Simulation summary

Task: estimate the r²SCAN+rVV10 result for EuI2 (Pbca).
Answer: absolute value of the spin moment μ_S at the Eu site (SOC included) 6.92 μB and net spin magnetisation including spin-orbit coupling 6.98 μB per formula unit

Q: What does r²SCAN+U give for CuNpO6Sr2 (C2/m)?
A: The absolute value of the spin moment μ_S at the Cu site (SOC included) is 0.67 μB and the absolute value of the spin moment μ_S at the Np site (SOC included) is 0.98 μB.

Task: estimate the r²SCAN+U result for CuIrO6Ta (Pc).
Answer: absolute value of the spin moment μ_S at the Cu site (SOC included) 0.71 μB and absolute value of the spin moment μ_S at the Ir site (SOC included) 0.63 μB

Task: estimate the DFT-r2SCAN result for TiRuPtCu (Pmmm).
Answer: absolute value of the spin moment μ_S at the Ru site (SOC included) 0.44 μB and net spin magnetisation including spin-orbit coupling 0.47 μB per formula unit

Q: What does r²SCAN+rVV10 give for TlPuBr4 (C2/m)?
A: The absolute value of the spin moment μ_S at the Pu site (SOC included) is 4.62 μB and the net spin magnetisation including spin-orbit coupling is 4.85 μB per formula unit.

Task: estimate the DFT-r2SCAN result for AuHfInTi (P4mm).
Answer: absolute value of the spin moment μ_S at the Ti site (SOC included) 0.79 μB and net spin magnetisation including spin-orbit coupling 0.91 μB per formula unit

Task: estimate the r²SCAN+rVV10 result for Ti2MoTe6 (C2/m).
Answer: absolute value of the spin moment μ_S at the Mo site (SOC included) 1.61 μB

Q: What does DFT-r2SCAN give for NaNpMoO6 (P-31c)?
A: The absolute value of the spin moment μ_S at the Np site (SOC included) is 1.33 μB, the absolute value of the spin moment μ_S at the Mo site (SOC included) is 0.29 μB and the net spin magnetisation including spin-orbit coupling is 1.87 μB per formula unit.

Q: What does r²SCAN+rVV10 give for CsYPuBr6 (P-31c)?
A: The absolute value of the spin moment μ_S at the Pu site (SOC included) is 5.26 μB and the net spin magnetisation including spin-orbit coupling is 5.85 μB per formula unit.

Q: What does DFT-r2SCAN give for FeIrRhTa (I-4m2)?
A: The absolute value of the spin moment μ_S at the Fe site (SOC included) is 3.05 μB.

Q: What does r²SCAN+U+rVV10 give for BaCl8MoTl2 (P2/m)?
A: The absolute value of the spin moment μ_S at the Mo site (SOC included) is 1.54 μB.

Task: estimate the DFT-r2SCAN result for CoHfNi2 (P4/mmm).
Answer: absolute value of the spin moment μ_S at the Co site (SOC included) 0.87 μB, absolute value of the spin moment μ_S at the Ni site (SOC included) 0.18 μB and net spin magnetisation including spin-orbit coupling 0.83 μB per formula unit